r²SCAN gives HfPt5Zn2 (I4/mmm) a hull distance of 32 meV atom⁻¹, an atomisation energy per atom of 5.57 eV/atom, an electronic DOS g(EF) of 0.34 per eV per atom, a Sommerfeld parameter γ from the bare DOS at EF of 6.40 mJ/(mol K²), a crystallographic density Dx of 17.59 g/cm³ and an E_form (SOC) of -0.829 eV/atom.

r²SCAN predicts that SrNi2Al5 (Immm) has a hull distance of 2 meV atom⁻¹, an atomisation energy per atom of 4.14 eV/atom, an electronic DOS g(EF) of 0.31 per eV per atom, a Sommerfeld parameter γ from the bare DOS at EF of 5.92 mJ/(mol K²) and a crystallographic density Dx of 4.06 g/cm³.

r²SCAN gives hexagonal Zn₅Ba₃ (P6₃/mmc, #194) a hull distance of 10 meV atom⁻¹, an atomisation energy per atom of 1.89 eV/atom, an electronic DOS g(EF) of 0.67 per eV per atom, a Sommerfeld parameter γ from the bare DOS at EF of 12.72 mJ/(mol K²) and a crystallographic density Dx of 5.55 g/cm³.

r²SCAN+rVV10 predicts that rhombohedral FrGeCl₃ (R3m, #160) has a 50 K vibrational entropy of 55.5 J/(mol K), a 100 K vibrational entropy of 112.5 J/(mol K), a 200 K vibrational entropy of 187.5 J/(mol K), a 298 K vibrational entropy of 234.5 J/(mol K), a 600 K vibrational entropy of 320.0 J/(mol K) and a 1000 K vibrational entropy of 383.5 J/(mol K).

PBEsol+DMFT gives tetragonal Ag₄CuCo₃ (P4/mmm, #123) a Sommerfeld parameter γ of 244.48 mJ/(mol K²).

r²SCAN+rVV10 gives rhombohedral ordered Hf₀.₇₅Ti₀.₂₅Te₂ (R3̄m, #166) a hull distance of 21 meV atom⁻¹, an atomisation energy per atom of 4.67 eV/atom, an electronic DOS g(EF) of 0.24 per eV per atom, a Sommerfeld parameter γ from the bare DOS at EF of 1.71 mJ/(mol K²), a crystallographic density Dx of 7.19 g/cm³ and an E_form (SOC) of -0.919 eV/atom.

r²SCAN, harmonic, at constant volume predicts that tetragonal CrTbSi (P4/nmm, #129) has a harmonic heat capacity CV at 298 K (r2SCAN) of 69.3 J/(mol K).

PBEsol+DMFT gives an atomically thin sheet of trigonal NbZrHfS₆ (P312, #149) (1L) a Sommerfeld parameter γ of 13.950 mJ/(mol K²).

PBEsol+DMFT predicts that hexagonal GaZn₂Rh (P6₃/mmc, #194) has a Sommerfeld parameter γ of 4.152 mJ/(mol K²).

r²SCAN gives orthorhombic Au₃Ge (Pmmn, #59) a hull distance of 66 meV atom⁻¹, an atomisation energy per atom of 3.47 eV/atom, an electronic DOS g(EF) of 0.27 per eV per atom, a Sommerfeld parameter γ from the bare DOS at EF of 2.56 mJ/(mol K²), a crystallographic density Dx of 14.82 g/cm³ and an E_form (SOC) of 0.062 eV/atom.

r²SCAN predicts that tetragonal Pt₅MnNb₄ (P4/mmm, #123) has a hull distance of 3 meV atom⁻¹, an atomisation energy per atom of 6.45 eV/atom, an electronic DOS g(EF) of 0.42 per eV per atom, a Sommerfeld parameter γ from the bare DOS at EF of 9.9 mJ/(mol K²), a crystallographic density Dx of 14.67 g/cm³ and an E_form (SOC) of -0.708 eV/atom.

r²SCAN predicts that Hf2TiPd4As4 (Pm) has a hull distance of 5 meV atom⁻¹, an atomisation energy per atom of 4.94 eV/atom, an electronic DOS g(EF) of 0.09 per eV per atom, a Sommerfeld parameter γ from the bare DOS at EF of 2.4 mJ/(mol K²), a crystallographic density Dx of 9.77 g/cm³ and an E_form (SOC) of -0.816 eV/atom.

r²SCAN predicts that LaY3S6 (P21/m) has a Cv (T = 50 K) of 56 J/(mol K), a Cv (T = 100 K) of 140 J/(mol K), a Cv (T = 200 K) of 210 J/(mol K), a Cv (T = 298 K) of 230 J/(mol K), a Cv (T = 600 K) of 244 J/(mol K) and a Cv (T = 1000 K) of 248 J/(mol K).

r²SCAN gives Sc4PdGa3 (P4/mmm) a hull distance of 25 meV atom⁻¹, an atomisation energy per atom of 4.30 eV/atom, an electronic DOS g(EF) of 0.38 per eV per atom, a Sommerfeld parameter γ from the bare DOS at EF of 7.12 mJ/(mol K²) and a crystallographic density Dx of 5.57 g/cm³.

r²SCAN predicts that hexagonal Fe₃Nb (P6₃/mmc, #194) has a hull distance of 88 meV atom⁻¹, an atomisation energy per atom of 5.04 eV/atom, an electronic DOS g(EF) of 0.98 per eV per atom, a Sommerfeld parameter γ from the bare DOS at EF of 9.28 mJ/(mol K²) and a crystallographic density Dx of 8.12 g/cm³.

r²SCAN predicts that tetragonal AuTaHf₂ (P4/mmm, #123) has a hull distance of 95 meV atom⁻¹, an atomisation energy per atom of 6.28 eV/atom, an electronic DOS g(EF) of 0.81 per eV per atom, a Sommerfeld parameter γ from the bare DOS at EF of 7.64 mJ/(mol K²), a crystallographic density Dx of 15.53 g/cm³ and an E_form (SOC) of -0.269 eV/atom.

r²SCAN gives rhombohedral YGdO₂ (R3̄m, #166) a hull distance of 103 meV atom⁻¹, an atomisation energy per atom of 6.55 eV/atom, an electronic DOS g(EF) of 0.21 per eV per atom, a Sommerfeld parameter γ from the bare DOS at EF of 2.00 mJ/(mol K²) and a crystallographic density Dx of 6.33 g/cm³.

r²SCAN predicts that Nb3V4W2 (P-3m1) has a hull distance of 96 meV atom⁻¹, an atomisation energy per atom of 5.98 eV/atom, an electronic DOS g(EF) of 1.19 per eV per atom, a Sommerfeld parameter γ from the bare DOS at EF of 25.29 mJ/(mol K²), a crystallographic density Dx of 10.21 g/cm³ and an E_form (SOC) of 0.015 eV/atom.

r²SCAN predicts that orthorhombic GaFe₃La₃ (Cmcm, #63) has a hull distance of 218 meV atom⁻¹, an atomisation energy per atom of 4.09 eV/atom, an electronic DOS g(EF) of 0.68 per eV per atom, a Sommerfeld parameter γ from the bare DOS at EF of 11.27 mJ/(mol K²) and a crystallographic density Dx of 6.74 g/cm³.

r²SCAN gives orthorhombic Ga₂Co₂Sr (Fddd, #70) a hull distance of 215 meV atom⁻¹, an atomisation energy per atom of 3.53 eV/atom, an electronic DOS g(EF) of 0.24 per eV per atom, a Sommerfeld parameter γ from the bare DOS at EF of 2.90 mJ/(mol K²) and a crystallographic density Dx of 6.12 g/cm³.

r²SCAN gives Hf3Co2NiGa3 (P-62m) a hull distance of 0.0 meV atom⁻¹, an atomisation energy per atom of 5.22 eV/atom, an electronic DOS g(EF) of 0.52 per eV per atom, a Sommerfeld parameter γ from the bare DOS at EF of 10.89 mJ/(mol K²), a crystallographic density Dx of 11.29 g/cm³ and an E_form (SOC) of -0.588 eV/atom.

PBEsol+DMFT gives Co2Pt3 (I4/mmm) a Sommerfeld parameter γ of 84.40 mJ/(mol K²).

r²SCAN gives cubic AlCuNiZr (F4̄3m, #216) a hull distance of 12 meV atom⁻¹, an atomisation energy per atom of 4.97 eV/atom, an electronic DOS g(EF) of 0.39 per eV per atom, a Sommerfeld parameter γ from the bare DOS at EF of 3.68 mJ/(mol K²) and a crystallographic density Dx of 6.90 g/cm³.

r²SCAN gives pyrochlore In₂Pt₂O₇ a 50 K vibrational entropy of 11 J/(mol K), a 100 K vibrational entropy of 47 J/(mol K), a 200 K vibrational entropy of 128 J/(mol K), a 298 K vibrational entropy of 199 J/(mol K), a 600 K vibrational entropy of 360 J/(mol K) and a 1000 K vibrational entropy of 492 J/(mol K).

PBEsol+DMFT predicts that NiAu (R-3m) has a Sommerfeld parameter γ of 26.86 mJ/(mol K²).

r²SCAN+rVV10 gives Ge₂₈Se₄₉Te₂₃ glass (remark: a learned potential made the glass) a vibrational contribution to the entropy at 300 K of 5.09 k_B per atom and an energy of zero-point motion of 25.9 meV atom⁻¹.

r²SCAN+rVV10 predicts that As₁₇Ge₂₃Se₆₀ glass (remark: a learned potential made the glass) has a vibrational contribution to the entropy at 300 K of 4.82 k_B per atom and an energy of zero-point motion of 28.0 meV atom⁻¹.

r²SCAN predicts that tetragonal IrOsRbP₂ (I4̄m2, #119) has a hull distance of 0.0 meV atom⁻¹, an atomisation energy per atom of 5.21 eV/atom, an electronic DOS g(EF) of 0.24 per eV per atom, a Sommerfeld parameter γ from the bare DOS at EF of 2.85 mJ/(mol K²), a crystallographic density Dx of 8.18 g/cm³ and an E_form (SOC) of -0.630 eV/atom.

r²SCAN gives orthorhombic Cu₂SiS₃ (Cmc2₁, #36) a 50 K vibrational entropy of 16.8 J/(mol K), a 100 K vibrational entropy of 52.2 J/(mol K), a 200 K vibrational entropy of 117.6 J/(mol K), a 298 K vibrational entropy of 166.2 J/(mol K), a 600 K vibrational entropy of 263.4 J/(mol K) and a 1000 K vibrational entropy of 337.8 J/(mol K).

r²SCAN gives monoclinic RuY₅ (C2/m, #12) a hull distance of 78 meV atom⁻¹, an atomisation energy per atom of 4.60 eV/atom, an electronic DOS g(EF) of 0.75 per eV per atom, a Sommerfeld parameter γ from the bare DOS at EF of 10.68 mJ/(mol K²) and a crystallographic density Dx of 5.22 g/cm³.

PBEsol+DMFT predicts that cubic AlWTaTi (F4̄3m, #216) has a Sommerfeld parameter γ of 1.212 mJ/(mol K²).

r²SCAN gives trigonal ordered In₀.₂₅Ga₀.₇₅N (P3m1, #156) a 50 K vibrational entropy of 2.0 J/(mol K), a 100 K vibrational entropy of 8.6 J/(mol K), a 200 K vibrational entropy of 23.0 J/(mol K), a 298 K vibrational entropy of 35.8 J/(mol K), a 600 K vibrational entropy of 65.0 J/(mol K) and a 1000 K vibrational entropy of 89.0 J/(mol K).